rhombohedral Br<sub>3</sub>KNa [R-3c] by PBE+D4 -> conventional cell volume (hexagonal axes, 30 atoms) 968.8 Å³, volume per atom 32.29 Å³
triclinic O<sub>12</sub>Y<sub>4</sub>Zr<sub>3</sub> [P-1] by PBE -> conventional cell volume 255.9 Å³, number of atoms in the cell 19
HfZrCSb [P63mc] by r2SCAN -> conventional cell volume 141.5 Å³, number of formula units Z 2
epsilon-NTi<sub>2</sub> [P4<sub>2</sub>/mnm] by GFN1-xTB (tight binding) -> conventional cell volume 73.88 Å³, number of formula units Z 2